Calculated properties

rutile-type calcium bromide (P4_2/mnm) was studied in r2SCAN meta-GGA, where its volume of the unit cell (Z = 2) equals 202.7 Å³.

tetragonal Ga2AgLiS4 (I-42m) was studied in GGA-PBEsol, where its volume of the unit cell equals 322.5 Å³, its number of formula units Z equals 2 and its volume per atom equals 20.16 Å³.

Within HSE06 hybrid DFT, Ti3CuZn2 (P4/mmm) is found to have a cell volume V (Z = 1) of 91.30 Å³.

Within TM, trigonal HfTa2SiC4 (P3m1) is found to have a volume of the unit cell of 106.4 Å³ and a number of formula units Z of 1.

Within GGA-PBE, WC-type NbN (P-6m2) is found to have a conventional cell volume of 21.86 Å³, a number of atoms in the cell of 2 and a volume per atom of 10.93 Å³.

Within r2SCAN meta-GGA, monoclinic SnPt3Pd6 (P2_1/m) is found to have a volume of the unit cell of 309.8 Å³ and a number of formula units Z of 2.

Within r2SCAN meta-GGA, cubic VBaO3 (Pm-3m) is found to have a unit-cell volume (Z = 1) of 60.95 Å³.

monoclinic SnSc4Te4 (C2/m) was studied in r2SCAN meta-GGA, where its unit-cell volume equals 509.9 Å³ and its number of atoms in the cell equals 18.

Within r2SCAN+U, trigonal U2Ca4O9 (P-3c1) is found to have a cell volume V of 448.5 Å³ and a number of atoms in the cell of 30.

tetragonal Al4RhSrSi2 (P4/mmm) was studied in r2SCAN meta-GGA, where its cell volume V (Z = 1) equals 146.9 Å³.

Within r2SCAN meta-GGA, La3Ni2N3 (I4/mmm) is found to have a unit cell volume of 269.9 Å³, a number of atoms in the cell of 16 and a volume per atom of 16.87 Å³.

trigonal In2Al4As5Bi (P3m1) was studied in GGA-PBEsol, where its cell volume equals 311.9 Å³, its number of formula units Z equals 1 and its volume per atom equals 25.99 Å³.